| formula | symmetry | case | functional | coefficient of the T-linear term in the electronic heat capacity [mJ/(mol K²)] | experiment |
|---|---|---|---|---|---|
| VMnSi2 | F-43m | - | PBEsol+DMFT | 30.016 | - |
| Fe5Ni4Si3 | Imm2 | Imm2 configuration, 83% heteroatomic pairs | PBEsol+DMFT | 92.70 | - |
| Hf2CoN2 | I4/mmm | (001) surface, 11.6 Å film | PBEsol+DMFT | 7.980 | - |
| NbS2 | R-3m | +1.5% uniaxial strain along [1-100] | PBEsol+DMFT | 5.274 | unstrained NbS2 (phase not stated): Sommerfeld coefficient = 10.71 mJ/(mol K²) |
| MoAlN2 | P3m1 | - | PBEsol+DMFT | 9.636 | - |
| Ni8Zn | I4/mmm | - | PBEsol+DMFT | 113.31 | - |
| HfTiRhAu3 | P4mm | - | PBEsol+DMFT | 12.324 | - |
| TiHg | - | (101) film, about 14 Å thick, with Pd for the outermost Hg | PBEsol+DMFT | 13.630 | - |
| NbAu4 | I4/m | (100) surface, 9.6 Å film | PBEsol+DMFT | 10.270 | - |
| YCo4Sn | Cmmm | - | PBEsol+DMFT | 102.90 | - |
| Sc2MoAl2Ga | C2/m | - | PBEsol+DMFT | 12.798 | - |
| ScIrNiIn | F-43m | - | PBEsol+DMFT | 6.324 | - |
| LuPd3B | Pm-3m | - | PBEsol+DMFT | 5.110 | - |
| FeSn | Cmmm | - | PBEsol+DMFT | 76.40 | - |
| ErCoC | P42/mmc | uniaxial [100] strain of +0.8% | PBEsol+DMFT | 15.402 | - |
| KCaNb2O6 | Cmmm | - | PBEsol+DMFT | 6.28 | - |
| Co3Ni4 | R3 | shear strain of +3% between the [1-100] and [0001] directions | PBEsol+DMFT | 130.20 | - |
| Rh2In3 | P-3m1 | - | PBEsol+DMFT | 8.255 | - |
| W2Ru3Ag3 | Amm2 | - | PBEsol+DMFT | 10.896 | - |
| NbCdGa2 | P4/mmm | - | PBEsol+DMFT | 6.824 | - |
| CuCl3 | C2/m | -3.6% uniaxial strain along [001] | PBEsol+DMFT | 13.644 | - |
| WVGeSi3 | Amm2 | - | PBEsol+DMFT | 5.274 | - |
| V2CrB6 | P6/mmm | - | PBEsol+DMFT | 16.515 | - |
| Nb2Co7 | C2/m | - | PBEsol+DMFT | 61.695 | - |